Simulation summary

Compound, Symmetry, System, Theory, Mean outward relaxation of the nearest neighbours around the defect [Å], Largest host-atom relaxation distance [Å]
Pt₂CuGa, "I4/mmm, #139", "neutral Cu antisite on the Pt site (Cu_{Pt}), 32 atoms per supercell", r²SCAN, -0.029, 0.070
Ti₂Ir₂NiCuAl₂, "P4̄m2, #115", "neutral Ir antisite on the Ti site (Ir_{Ti}), 32 atoms per supercell", r²SCAN, 0.046, 0.152
Sr7Pd2Ag2, Imm2, "neutral Ag-on-Sr antisite (next to 3 Ag), 33-atom cell", r²SCAN, -0.589, 0.863
Y2Co3Ge, R-3m, "neutral Co-on-Y antisite, 24-atom cell", r²SCAN, -0.059, 0.385
ScHf₄In₅, "P4/mmm, #123", "neutral Hf antisite on the In site (Hf_{In}) (site 3 of 3), 40 atoms per supercell", r²SCAN, -0.023, 0.036
In5GaAs6, P3m1, "neutral In vacancy (site 4 of 5), 36-atom cell", r²SCAN, -0.322, 0.347
RbScTe₂, "P6₃/mmc, #194", "neutral Rb-site vacancy (V_{Rb}), 32 atoms per supercell", r²SCAN, 0.002, 0.022